compound & space group & case & theory & remark & result \\
\hline
YbFe2Al10 & Cmcm & - & r²SCAN & - & formation energy per atom -0.28 eV/atom \\
FeF2 & C2/m & (110) surface, 12.0 Å film & GGA-PBEsol & not the ground state & VBM depth below vacuum 4.66 eV \\
VW2MnB4 & Pmm2 & - & r²SCAN & - & K$_0$ 301 GPa \\
NiO2 & P63mc & sheet, 3 layers & HSE06+D3 & - & cleavage energy E$_{cl}$ 0.29 J/m2 \\
La$_4$Se$_5$S & Immm, orthorhombic & - & r2SCAN+rVV10 & - & electron density-of-states effective mass 1.3 m0; effective conduction band density of states (300 K) 3.8e+19 cm^-3; energy of the next conduction band above the lowest one 1.93 eV; effective mass of holes 1.1 m0; density of states effective mass of holes 3.2 m0; N$_v$ at 300 K 1.4e+20 cm^-3 \\
La2CoCuSi4 & Amm2 & - & MS-B86bl & - & density of electronic states g(E) within roughly 0.2 eV on either side of the Fermi level 0.428 states/eV per atom \\
SrIrF6 & R-3 & - & r2SCAN shifted to the HSE06 gap & - & n(0) 1.57; high-frequency dielectric constant 2.46; refractive index at a wavelength of 589 nm 1.68; long-wavelength Δn 0.026; double refraction for 589 nm light 0.128; photon energy hν at the 1 per micron onset of direct absorption 2.20 eV \\
GeSe monolayer supported on Ga(010) & - & - & r2SCAN+rVV10 & the sheet didn't stay whole & unrelaxed work of separation W$_{sep}$ 1.131 J/m2; interface distance d 2.55 Å; contact work function 4.826 eV; vacuum level shift on adding the 2D layer -0.379 eV \\
LuNiGe$_2$ & Immm, orthorhombic & - & r²SCAN & - & DOS at E$_F$ 0.34 per eV per atom \\
amorphous Nb$_2$O$_5$/WS$_2$ monolayer stack & - & - & dielectric-dependent PBE0 & a learned potential made the glass; this method failed its lab check & theoretical dielectric film band gap (E$_g$) 5.268 eV \\
LaPt4Au8 & I4/mmm & - & GGA-PBEsol & - & elastic stiffness c33 202.4 GPa; elastic stiffness c44 50.21 GPa; polycrystalline Poisson's ratio ν (Hill average) 0.379 \\
CaYPd$_4$In$_2$ & P$\bar{6}$m2, hexagonal & - & r²SCAN & - & width of the hyperbolic frequency range 0.00 eV; mean imaginary part of the interband dielectric function from 800 to 2500 nm 26 \\